Calculated properties

crystal & symmetry & system & functional & remark & result \\
\hline
HgRa$_{2}$As$_{2}$ & P4/mbm & - & r²SCAN & - & unit cell dimension a 8.624 angstrom; c-axis lattice parameter 4.655 angstrom \\
CuScY & P$\bar{6}$2m & - & r²SCAN & - & nearest-neighbour Sc–Cu distance 2.60 angstrom; nearest-neighbour Y–Cu distance 2.81 angstrom \\
K2NiF4-type dicalcium silicate & I4/mmm & vacant O site (VO), Wyckoff position 4c at (0, 0.5, 0) & HSE & further charges may be stable & charge-state transition level (+2/+1) referenced to the VBM 3.41 eV; charge-state transition level (+2/+1) under the CBM 2.72 eV; charge-state transition level (+1/0) referenced to the VBM 3.68 eV; charge-state transition level (+1/0) under the CBM 2.45 eV \\
Ru$_{2}$CaB$_{2}$ & C2/c & - & r²SCAN & - & ε′(633 nm) 5.4; imaginary permittivity ε″ at 633 nm 15 \\
CoReV$_{2}$ & P4/mmm & - & r²SCAN & - & heat of formation -0.3 eV/atom \\
Sn$_{2}$Ni$_{2}$Th & P4/nmm & - & r²SCAN & - & CIE 1976 lightness 74; colour parameter a* 3; yellowness (b*) 5; CIE 1976 a,b chroma 6 \\
MgHgS2 & Cm & at 300 K & r²SCAN & - & lattice thermal conductivity 1.8 W/m-K; isotope-pure lattice thermal conductivity (LTC) 1.9 W/m-K; phonon thermal conductivity κ$_{ph}$ in grains of size 100 nm 1.5 W/m-K; phonon thermal diffusivity 1.2 mm²/s; ρc_v 1.55 MJ/(m³ K); anharmonic phonon linewidth as a percentage of phonon frequency (weighted by heat capacity) 3.7 \\
Al$_{4}$PdNiFe$_{2}$ & R$\bar{3}$m & - & r²SCAN+rVV10 & - & highest magnetic moment on any atom 1.71 μB; saturation magnetic polarisation J$_{s}$ 0.00 T; magnitude of the spin polarisation P at the Fermi energy 0.00 %; energy change from FM to the most stable non-FM ordering -106 meV per magnetic atom \\
CaB$_{2}$C$_{6}$ & Fmm2 & - & r²SCAN & - & Ca-site V$_{zz}$ -4.52 ×10²¹ V/m²; asymmetry parameter of the electric field gradient at Ca 0.18; Ca quadrupolar coupling magnitude 4.45 MHz; frequency of the uppermost Ca NQR line 0.951 MHz; B-site V$_{zz}$ 3.31 ×10²¹ V/m²; asymmetry parameter of the electric field gradient at B 0.08 \\
CsSi(P2O7)F & P21 & holes & r²SCAN with spin–orbit coupling & The holes are so heavy that they may hop rather than move in bands, which the calculation assumes & S (900 K, doping 1e+18 cm⁻³) 805 μV/K; S (900 K, doping 1e+19 cm⁻³) 606 μV/K; S (900 K, doping 1e+20 cm⁻³) 407 μV/K; S (900 K, doping 1e+21 cm⁻³) 204 μV/K \\
Fe3Co2Al3 & R3m & - & r²SCAN & - & bulk elastic modulus 164 GPa \\
Ta$_{2}$La$_{2}$BaN$_{6}$ & I4/mmm & - & r²SCAN & - & DOS at E$_{F}$ with SOC 0.04 per eV per atom \\